DFT results

compound & symmetry & functional & remark & result \\
\hline
C2CrTi & R3m & SevenNet-0 (machine-learned potential) & - & conventional cell volume (hexagonal axes, 12 atoms) 112.0 Å³ \\
SrPd2B2C & I4/mmm & r²SCAN & - & volume of the unit cell (Z = 2) 161.0 Å³ \\
CHf4N3 & Cmmm & r²SCAN & - & unit-cell volume (Z = 2) 187.6 Å³; volume per atom 11.72 Å³ \\
indium (In) & I4/mmm & MACE-MPA-0 (machine-learned potential) & doubtful & cell volume 54.44 Å³; number of atoms in the cell 2 \\
CoHMnO4 & P21 & r²SCAN & - & unit cell volume 109.3 Å³; number of atoms in the cell 14 \\
zinc metasilicate (ZnSiO3) & Pnma & r²SCAN+rVV10 & - & cell volume V 164.1 Å³; number of atoms in the cell 20 \\
MnTi & Pm-3m & GGA-PBE & - & volume of the conventional unit cell (Z = 1) 26.78 Å³ \\
4H-silicon & P63/mmc & vdW-DF-C09 & - & unit cell volume 164.9 Å³; number of atoms in the cell 8; volume per atom 20.61 Å³ \\